Formula, Space group, Method, Remark, Result
monoclinic Fe2P2O7, P21/c, PBEsol+SOC, other calculations of this phase find no net moment, total spin moment 8.00 μB per formula unit
orthorhombic InGaS, Cmcm, r²SCAN+rVV10, -, total magnetic moment 0.00 μB/formula unit
monoclinic Cu2ThTi2O7, C2/m, hybrid DFT (HSE06), -, magnetic moment per formula unit 0.00 μB
rhombohedral Lu3Th7Pt7Au3Pb7Sn3, R3m, r²SCAN+rVV10, -, net magnetic moment per formula unit 0.00 μB
trigonal Co4Sn5, P-3m1, DFT (r2SCAN), the magnetic order is undecided, magnetic moment 7.22 μB/formula unit
MnFeNi2Pt4, I4/mmm, DFT-PBEsol, another spin order may be lower, magnetic moment 9.43 μB/formula unit
NdScO3, Pnma, HISS, other calculations of this phase find no net moment, net moment 3.0 μB/formula unit
CaMgZn4, F-43m, DFT (r2SCAN), -, magnetic moment per formula unit 0.00 μB
MnSi2, P4/mmm, OFR2, other calculations of this phase find no net moment, magnetic moment per formula unit 0.69 μB
tetragonal Pd5AlI2, I4/mmm, r²SCAN+rVV10, -, magnetic moment 0.00 μB per formula unit
monoclinic Y2Mo4O15, P21/c, r²SCAN+U, -, magnetic moment 0.00 μB per formula unit
tetragonal ScTaSn, P4/nmm, DFT (r2SCAN), -, total spin moment per formula unit 0.42 μB
trigonal BaAlGeH, P3m1, DFT-PBEsol, -, net magnetic moment per formula unit 0.00 μB
monoclinic Co4Ge, C2/c, DFT-PBEsol, another spin order may be lower, net magnetic moment 4.77 μB per formula unit
hexagonal BaCuP, P63/mmc, hybrid DFT (HSE06), -, magnetic moment 0.00 μB per formula unit
YSc2Al9, P-3m1, DFT (r2SCAN), -, net moment per formula unit 0.00 μB
Mg2NiSi2O7, P-421m, PBE+U, -, net magnetic moment 0.00 μB/formula unit
trigonal PtAg2, P-3m1, OFR2, -, net magnetic moment 0.00 μB per formula unit
trigonal NiSi6, P-3m1, DFT (r2SCAN), -, net moment per formula unit 0.00 μB
orthorhombic LaCrO3, Pnma, DFT (r2SCAN), -, net magnetic moment 0.00 μB per formula unit
NpSe2S, P21/m, r²SCAN+rVV10, -, net magnetic moment 0.00 μB per formula unit
β-WB, Cmcm, DFT (r2SCAN), -, net magnetic moment 0.00 μB/formula unit
tetragonal K2BaO2, P-4m2, r²SCAN+rVV10, -, total spin moment per formula unit 0.00 μB
rhombohedral MgCr4Se8, R3m, DFT (LDA), another spin order may be lower, total magnetic moment 10.14 μB per formula unit